DFT results

r2SCAN+rVV10 with HSE06 band edges predicts that P-3m1 Ta2C(0001) on I41/a CaMoO4(101) (remark: this method failed a lab check: a barrier's change between two metals on one substrate) has a φBn of 0.417 eV and a φBp of 4.40 eV. r2SCAN+rVV10 with HSE06 band edges predicts that In(101) on TiO2(101) (rutile structure) has a φBn of 0.334 eV. r2SCAN+rVV10 with HSE06 band edges gives Mo3Te4 (01-12) [R-3] deposited on Ag3PSe4 (110) [Pmn21] (remark: this method failed a lab check: a barrier's change between two metals on one substrate) a φBn of 0.89 eV and a φBp of 0.44 eV. r2SCAN with HSE06 band edges gives the interface between YCo3 and GaN (0001) (remark: this method failed its lab check) a φBn of 1.11 eV and a φBp of 2.04 eV. r2SCAN+rVV10 with HSE06 band edges predicts that monolayer GaTe on Al(100) (remark: this method failed a lab check: a barrier's change between two contacts, against spectra) has a φBn of 0.776 eV and a φBp of 1.347 eV. r2SCAN+rVV10 with HSE06 band edges predicts that Co2FeAl (100) [Fm-3m] deposited on MgAl2O4 (100) [Fd-3m], coincidence cell 2 (remark: this method failed a lab check: a barrier's change between two metals on one substrate) has a φBn of 4.11 eV and a φBp of 3.16 eV. r2SCAN with HSE06 band edges gives the interface between NiGa and GaAs (001) (remark: this method failed a lab check: a barrier's change between two contacts on one III–V crystal; this method failed a lab check: a barrier's change between two nitrides or other such compounds on Si or Ge) a φBn of 0.665 eV and a φBp of 0.560 eV. r2SCAN+rVV10 with HSE06 band edges gives Ag (100) [Fm-3m] deposited on Na2PtO2 (011) [Immm], coincidence cell 4 (remark: this method failed a lab check: a barrier's change between two metals on one substrate) a φBn of 2.31 eV and a φBp of 0.877 eV. r2SCAN+rVV10 with HSE06 band edges predicts that P63/mmc Pt2B(0001) on Fd-3m MgAl2O4(111) (remark: this method failed a lab check: a barrier's change between two metals on one substrate) has a φBn of 4.07 eV and a φBp of 3.20 eV. r2SCAN with HSE06 band edges predicts that NiSb on Ge(111) (remark: this method failed its lab check) has a φBn of 0.63 eV and a φBp of 0.03 eV. r2SCAN with HSE06 band edges gives the interface between LaC2 and BAs (001) (remark: this method failed its lab check) a φBn of 1.31 eV and a φBp of 0.45 eV. r2SCAN+rVV10 with HSE06 band edges predicts that LaSn3 (110) [Pm-3m] deposited on ZnSe (110) [F-43m] (remark: this method failed a lab check: a barrier's change between two metals on one substrate) has a φBn of 0.709 eV and a φBp of 1.63 eV. r2SCAN with HSE06 band edges predicts that Ag3Sb on AlGaN2(000-1) (remark: this method failed its lab check) has a φBn of 3.22 eV and a φBp of 0.97 eV. r2SCAN+rVV10 with HSE06 band edges gives Pd (110) [Fm-3m] deposited on BAs (110) [F-43m] (remark: this method failed a lab check: a barrier's change between two metals on one substrate) a φBn of 1.45 eV and a φBp of 0.306 eV. r2SCAN with hybrid band edges gives the a-B0.7Ba0.3O1.35/GaN interface (remark: a learned potential made the glass; this method failed a lab check: barrier for electrons) a conduction band offset (barrier for electrons) of 2.875 eV. r2SCAN with HSE06 band edges predicts that the interface between NiSi2 and Si (110), with S segregation (remark: this method failed its lab check) has a φBn of 0.29 eV and a φBp of 0.83 eV. r2SCAN+rVV10 with HSE06 band edges predicts that TiC (100) [Fm-3m] deposited on MgSe2 (100) [Pa-3] (remark: this method failed a lab check: a barrier's change between two metals on one substrate) has a φBn of 1.93 eV and a φBp of 0.73 eV. r2SCAN+rVV10 with HSE06 band edges gives NiTe2 (0001) [P-3m1] deposited on Nb2O5 (100) [C2/c] (remark: this method failed a lab check: a barrier's change between two metals on one substrate) a φBn of 0.274 eV and a φBp of 3.83 eV. r2SCAN+rVV10 with HSE06 band edges predicts that LiPd (10-11) [P-6m2] deposited on AlGaN2 (100) [Pmc21] [wurtzite (11-20)], coincidence cell 3 (remark: this method failed a lab check: a barrier's change between two metals on one substrate) has a φBn of 2.06 eV and a φBp of 2.33 eV. r2SCAN+rVV10 with HSE06 band edges gives TiN (100) [Fm-3m] deposited on MnTe (10-10) [P63/mmc] (remark: this method failed a lab check: a barrier's change between two metals on one substrate) a φBn of 0.227 eV and a φBp of 0.838 eV. r2SCAN+rVV10 with HSE06 band edges predicts that Pmmn Ag3Sn(001) on R-3m KPrO2(0001) (remark: this method failed a lab check: a barrier's change between two metals on one substrate; 4f levels left out) has a φBn of 4.29 eV and a φBp of 0.735 eV. r2SCAN+rVV10 with HSE06 band edges gives Ag (111) [Fm-3m] deposited on IrF3 (0001) [R-3c] (remark: this method failed a lab check: a barrier's change between two metals on one substrate) a φBn of 1.98 eV and a φBp of 1.25 eV. r2SCAN with HSE06 band edges gives the interface between YGa6 and SiGe (110) (remark: this method failed its lab check) a φBn of 0.60 eV and a φBp of 0.43 eV. r2SCAN with HSE06 band edges gives the interface between GdSi and AlGaSb2 (001) (remark: this method failed a lab check: a barrier's change between two contacts on one III–V crystal; this method failed a lab check: a barrier's change between two nitrides or other such compounds on Si or Ge; 4f levels left out) a φBn of 0.48 eV and a φBp of 0.37 eV.